First-principles data

| Crystal | Symmetry | System | Method | Remark | Result | measured |
|---|---|---|---|---|---|---|
| Cu<sub>2</sub>YBaGe<sub>2</sub> | P-3m1 | - | HSE12+SOC | - | calculated band gap 0.00 eV | - |
| ScAg<sub>2</sub>SbO<sub>5</sub> | P3 | - | r2SCAN+rVV10 | - | ΔE<sub>f</sub> -1.76 eV/atom | - |
| Sn<sub>3</sub>La<sub>5</sub>S | P6<sub>3</sub>/mcm | - | r²SCAN | - | modulus of rigidity 33.4 GPa; E 83.9 GPa; negative ratio of transverse to axial strain 0.26; ρ<sub>calc</sub> 6.33 g cm⁻³; hydrostatic bulk modulus 56.0 GPa; Ranganathan–Ostoja-Starzewski anisotropy index 0.24 | - |
| CrSe<sub>2</sub> | R3m | temperature: 300 K | r2SCAN+rVV10 | - | median v<sub>g</sub> (heat carriers, highest-κ direction) 2.3 km/s; median τ of heat-carrying phonons along the κ<sub>max</sub> direction 27 ps | - |
| TiBa<sub>3</sub>O<sub>5</sub> | I4/mcm | - | r²SCAN | - | E(VB) − E(VB−1) 0.00 eV | - |
| AlInAg<sub>2</sub>Se<sub>4</sub> | I-4 | indium-site tin (Sn<sub>In</sub>) | r2SCAN+rVV10 with HSE06 band edges | - | number of unpaired electrons (q = +1) 0.00; number of unpaired electrons (q = 0) 1; number of unpaired electrons (q = -1) 0.00 | - |
| Mn<sub>2</sub>Nd<sub>2</sub>BaO<sub>7</sub> | I4/mmm | - | r2SCAN+U | - | 2p orbital population per O atom (occupied states) 5.0; centroid of the occupied O 2p PDOS (E<sub>F</sub> = 0) -4.05 eV | - |
| Sn<sub>2</sub>CrSrF<sub>8</sub> | Pmmm | - | r2SCAN+U | - | average Bader volume per Sr atom 16.9 Å3; average Bader volume per Cr atom 11.2 Å3; average Bader volume per Sn atom 19.5 Å3; average Bader volume per F atom 14.6 Å3 | - |
| KF·4H<sub>2</sub>O | P2<sub>1</sub>/c | - | r2SCAN+rVV10 | - | 11 component of the elastic stiffness tensor in Voigt notation 33.7 GPa; 12 component of the elastic stiffness tensor in Voigt notation 16.7 GPa; 13 component of the elastic stiffness tensor in Voigt notation 17.5 GPa; 22 component of the elastic stiffness tensor in Voigt notation 31.5 GPa; 23 component of the elastic stiffness tensor in Voigt notation 18.0 GPa; 33 component of the elastic stiffness tensor in Voigt notation 35.5 GPa | - |
| Ag4ICl3 | I-42m | - | HSE06 | - | calculated minimum direct energy gap 2.56 eV; calculated fundamental gap including spin–orbit effects 2.47 eV; calculated direct band gap with SOC 2.47 eV | - |
| a-Fe-Co-Nb-P (18 at.% Co, 16 at.% Nb and 7 at.% P, balance Fe) | - | - | r²SCAN | a learned potential made the glass | c<sub>v</sub> (harmonic, 100 K) 0.228 J g⁻¹ K⁻¹; c<sub>v</sub> (harmonic, 150 K) 0.305 J g⁻¹ K⁻¹; c<sub>v</sub> (harmonic, 200 K) 0.344 J g⁻¹ K⁻¹; c<sub>v</sub> (harmonic, 250 K) 0.366 J g⁻¹ K⁻¹; c<sub>v</sub> (harmonic, 300 K) 0.378 J g⁻¹ K⁻¹; c<sub>v</sub> (harmonic, 400 K) 0.392 J g⁻¹ K⁻¹ | - |
| Hf2GaSi | P21/m | - | r²SCAN | - | modulus of rigidity 90.5 GPa; E 225 GPa; negative ratio of transverse to axial strain 0.24; ρ<sub>calc</sub> 10.7 g cm⁻³; hydrostatic bulk modulus 145 GPa; Ranganathan–Ostoja-Starzewski anisotropy index 0.74 | - |
| V<sub>3</sub>CsO<sub>8</sub> | P2<sub>1</sub>/m | - | r²SCAN | - | Cs-site V<sub>zz</sub> -8.10 ×10²¹ V/m²; electric field gradient asymmetry η at the cesium nucleus 0.88; Cs quadrupolar coupling constant C<sub>Q</sub> (absolute value) 0.671 MHz; position of the highest-frequency peak in the cesium NQR spectrum 0.132 MHz | - |
| CaSc<sub>3</sub>B<sub>4</sub>O<sub>12</sub> | R32 | (01-12) slab, top layer O, then O and CaScB<sub>2</sub>O<sub>2</sub> | r²SCAN | - | work function 6.02 eV | - |
| InAs<sub>0.625</sub>P<sub>0.375</sub>–Al<sub>0.625</sub>Ga<sub>0.375</sub>P<sub>0.25</sub>Sb<sub>0.75</sub> heterointerface (substrate: InAs<sub>0.625</sub>P<sub>0.375</sub>(110)) | - | - | HSE06 + SOC | - | ΔE<sub>c</sub> (Al<sub>0.625</sub>Ga<sub>0.375</sub>P<sub>0.25</sub>Sb<sub>0.75</sub> relative to InAs<sub>0.625</sub>P<sub>0.375</sub>) 1.058 eV; ΔE<sub>v</sub> (InAs<sub>0.625</sub>P<sub>0.375</sub> relative to Al<sub>0.625</sub>Ga<sub>0.375</sub>P<sub>0.25</sub>Sb<sub>0.75</sub>) -0.390 eV; calculated band gap E<sub>g</sub> of InAs<sub>0.625</sub>P<sub>0.375</sub> 0.673 eV; calculated band gap E<sub>g</sub> of Al<sub>0.625</sub>Ga<sub>0.375</sub>P<sub>0.25</sub>Sb<sub>0.75</sub> 1.341 eV | - |
| orthorhombic Mo<sub>3</sub>Y<sub>2</sub>O<sub>12</sub> | Pbcn | - | r²SCAN | - | frequency of the strongest IR mode 831 cm-1; I<sub>IR</sub> of the strongest band 4125 km/mol; total infrared intensity 16203 km/mol; highest polar LO phonon frequency 992 cm-1 | - |
| ZrRuAu2 | P4/mmm | - | HSE06 | - | calculated fundamental gap including spin–orbit effects 0.00 eV | - |
| Ta<sub>3</sub>FeS<sub>6</sub> | P6<sub>3</sub>22 | - | rev-vdW-DF2 | - | largest local moment 0.55 μ_B; J<sub>s</sub> 0.00 T; magnitude of the spin polarization at the Fermi level 0.00 %; energy of the lowest non-ferromagnetic order relative to the ferromagnetic state -12 meV per magnetic atom | - |
| InAs | - | - | rev-vdW-DF2 | - | G (polycrystalline average) 25.0 GPa; polycrystalline Young's modulus E 64.4 GPa; Poisson's ratio (polycrystalline average) 0.289; elastic tensor component C<sub>11</sub> 72.3 GPa; elastic tensor component C<sub>12</sub> 40.0 GPa; elastic tensor component C<sub>13</sub> 40.0 GPa | shear modulus = 28 GPa, Young's modulus = 74 GPa, Poisson's ratio = 0.3, C11 = 83.29 GPa (zincblende, 298 K, n-type, ultrasound), C12 = 45.4 GPa (single crystal, 293 K, ultrasonic) |
| HgEuKSe<sub>3</sub> | Cmcm | - | r2SCAN+rVV10 | - | closest Hg–Se contact distance 2.60 Å; closest Eu–Se contact distance 2.96 Å; closest K–Se contact distance 3.29 Å | - |
| Rb2CaZnF6 | Fm-3m | - | vdW-DF-cx | - | calculated band gap 5.90 eV | - |
| BiO<sub>2</sub> | C2/c | - | r²SCAN | - | self-trapping energy E<sub>ST</sub> for electrons 0.02 eV; electron polaron level depth (E<sub>CBM</sub> − ε<sub>pol</sub>) 0.71 eV | - |
| SrNi<sub>2</sub>(AsO<sub>4</sub>)<sub>2</sub>·2H<sub>2</sub>O | C2/m | - | r2SCAN+U | - | effective electron mass m*<sub>e</sub> (∥ [101]) 0.47 m₀; effective electron mass m*<sub>e</sub> (⊥ to that direction) 0.43 m₀ | - |
| Lu<sub>2</sub>LaN<sub>3</sub> | P4mm | without spin polarization | r²SCAN | - | cell volume per atom 15.2 Å^3/atom | - |
| SnAu<sub>2</sub> | Cmc2<sub>1</sub> | - | r²SCAN | - | ρ<sub>calc</sub> 13.58 g cm⁻³; mean distance to the closest neighbouring atom 2.789 Å; length of lattice vector a 3.794 Å; b 10.39 Å; lattice constant c 6.361 Å; mean bond length between the Sn site and its 11 nearest neighbours 3.187 Å | - |
| LaEu4O5 | I4/mmm | - | r²SCAN | - | total magnetic moment per atom 0.00 Bohr magnetons per atom | - |
| Li<sub>3</sub>GaB<sub>2</sub>O<sub>6</sub> | P-1 | electrons as charge carriers | r2SCAN + SOC | - | Seebeck coefficient α for a doping density of 1e+18/cm³ at 300 K -435 μV/K; Seebeck coefficient α for a doping density of 1e+19/cm³ at 300 K -242 μV/K; Seebeck coefficient α for a doping density of 1e+20/cm³ at 300 K -85 μV/K; Seebeck coefficient α for a doping density of 1e+21/cm³ at 300 K -19 μV/K | - |
| In<sub>5</sub>NiTi | P4/mmm | - | r²SCAN | - | plasma frequency ω<sub>p</sub> 2.78 eV; Fermi velocity v<sub>F</sub> (rms) 4.38 ×10⁵ m/s; electrical resistivity times electron MFP 29.8 ×10⁻¹⁶ Ω m²; minimum plasma energy ħω_p 2.17 eV; max. plasma freq. 3.03 eV; ρ × λ (best axis) 25.4 ×10⁻¹⁶ Ω m² | - |
| non-crystalline Al<sub>2</sub>HfO<sub>5</sub> | - | hafnium-site cobalt (Co<sub>Hf</sub>) | HSE06 | this method failed its lab check; a learned potential made the glass; the carrier often lies away from the defect | σ of ε(+1/0) − E<sub>VBM</sub> over sites 0.38 eV; σ of ε(+1/-1) − E<sub>VBM</sub> over sites 0.29 eV | - |
| UBaTl<sub>2</sub>Cl<sub>8</sub> | Pmmm | - | r2SCAN+rVV10 | - | conduction-band effective mass along a 16 m₀ | - |
| PtRhMnTa | Pmmm | - | r²SCAN | - | J<sub>s</sub> 0.57 T; degree of spin polarisation at the Fermi energy -88 % | - |
| Zn<sub>4</sub>IrNi<sub>15</sub> | P4/mmm | - | r2SCAN + SOC | - | magnetization due to electron spin 0.43 T | - |